Simulation summary

InAlPSb in #156 was studied in MACE-MPA-0 (machine-learned potential), where its volume of the conventional unit cell equals 110.1 Å³ and its number of atoms in the cell equals 4. MoB3 in #166 was studied in TM, where its volume of the conventional unit cell (hexagonal axes) equals 217.7 Å³ and its number of atoms in the cell equals 24. Within r2SCAN meta-GGA, NbSiO3(PO4) in P21 is found to have a volume of the conventional unit cell (40 atoms) of 594.8 Å³. Within MACE-MPA-0 (machine-learned potential), Co3CuSn6 in P3m1 is found to have a volume of the conventional unit cell of 192.6 Å³ and a number of atoms in the cell of 10.